Computed values

MgMo2O7 (P21/c)
functional: DFT (r2SCAN)
cell volume (40 atoms): 633.2 Å³

Pt2CdGa2 (P-3m1)
functional: PET-OMat-S (machine-learned potential)
conventional cell volume: 91.54 Å³
number of atoms in the cell: 5